r2SCAN+rVV10 gives cubic magnesium sulfide (F-43m) a unit cell volume of 179.3 Å³ and a number of atoms in the cell of 8.
DFT-PBEsol gives CeSn3S8 (Pm-3m) a conventional cell volume of 264.7 Å³ and a number of atoms in the cell of 12.